mullite-type AlBO$_4$Pb by r2SCAN+D4, Reuss's bound, as under hydrostatic pressure => K$_0$ 81 GPa
GdLi$_4$O$_6$Sb [C2] by r²SCAN => abs(m$_{spin}$) on Gd (SOC) 6.81 μB, total spin moment (SOC included) 6.97 μB per formula unit
LiSr4Si4N8F [P4nc] by r²SCAN => largest longitudinal component of the piezoelectric stress tensor in any direction 0.18 C/m2, highest longitudinal piezoelectric charge constant d 0.6 pC/N, maximum piezoelectric strain constant in shear 0.9 pC/N, magnitude of the hydrostatic piezoelectric coefficient d$_h$ 0.3 pC/N, largest longitudinal open-circuit electric field per unit uniaxial stress 4.8 mV m/N, maximum k_t² 0.1 %
Cl$_6$InMn [C2] by HSE06 => calculated smallest direct gap 1.60 eV
BaO$_7$Sn$_2$Zn$_2$ [I4/mmm] by r²SCAN => effective mass of electrons 0.27 m_e
ErSi on ZnSe(110) by r2SCAN with HSE06 band edges (remark: this method failed a lab check: a barrier's change between two contacts on one III–V crystal; this method failed a lab check: a barrier's change between two nitrides or other such compounds on Si or Ge; 4f levels left out) => φ$_{Bn}$ 0.0734 eV, φ$_{Bp}$ 2.22 eV
R3m GeTe(11-20) on Fm-3m LiCl(100) by r2SCAN+rVV10 with HSE06 band edges => valence-band edge of GeTe above that of LiCl 3.34 eV, conduction-band edge of GeTe above that of LiCl -3.85 eV
chalcopyrite CuAlTe$_2$(110) grown on orthorhombic SnS(100) by r2SCAN+rVV10 with HSE06 band edges => conduction-band edge of CuAlTe$_2$ above that of SnS 0.71 eV
C$_2$CoLa [Cc] by r²SCAN => La 5d contribution to N(E$_F$) in states per eV per La atom 0.064, La 4f contribution to N(E$_F$) in states per eV per La atom 0.012, Co 3d contribution to N(E$_F$) in states per eV per Co atom 0.18, C 2p contribution to N(E$_F$) in states per eV per C atom 0.028
beta-Ga$_2$O$_3$ [C2/m], defect pair of an In-for-Ga substitution and a Li-for-Ga substitution (InGa–LiGa) by HSE06 (remark: the host may rearrange around In_Ga–Li_Ga(+2); the host may rearrange around In_Ga–Li_Ga(+1)) => (1+/2+) defect level above the top of the valence band 0.60 eV, (1+/2+) defect level below the bottom of the conduction band 3.58 eV
BaCaSn₂O₆ [Pmc2₁, #26] by r²SCAN => abs(C$_Q$) for Ca 1.85 MHz, Ca NQR frequency ν$_{NQR}$ (highest line) 0.397 MHz, electric field gradient V$_{zz}$ at Sn 1.16 ×10²¹ V/m², quadrupole asymmetry parameter for tin 0.32
AgBi$_2$O$_6$Pt [R3], neutral vacancy on the O sublattice (VO) (3-fold site), 30-atom cell, from the pure elements by SevenNet-l3i5 (machine-learned potential) => formation energy 1.3 eV
Co$_2$La$_2$O$_5$ [Pnma] by r2SCAN+U => electric field gradient V$_{zz}$ at La 15.0 ×10²¹ V/m², quadrupole asymmetry parameter for lanthanum 0.37, abs(C$_Q$) for La 74.5 MHz, La NQR frequency ν$_{NQR}$ (highest line) 15.7 MHz
Al$_4$InSc$_5$ [P4/mmm] by r²SCAN => Sc 3d electron count per atom (filled states) 2.0, centre of gravity of the occupied Sc 3d states with respect to the Fermi energy -1.88 eV, In 5s electron count per atom (filled states) 1.2, centre of gravity of the occupied In 5s states with respect to the Fermi energy -6.23 eV, In 5p electron count per atom (filled states) 2.4, centre of gravity of the occupied In 5p states with respect to the Fermi energy -2.82 eV
KO$_4$Pu [C2/c] by r²SCAN => E$_{hull}$ 30 meV/atom, E$_{coh}$ 4.97 eV/atom, calculated density 6.00 g/cm^3, E$_{form}$ (SOC) -2.470 eV/atom
amorphous Si30Ge20Se31Te19 by r2SCAN+rVV10 (remark: a learned potential made the glass; this method failed its lab check; its conductivities tend to be low) => Allen-Feldman thermal conductivity at room temperature 0.159 W m-1 K-1, thermal diffusivity D at room temperature 0.122 mm²/s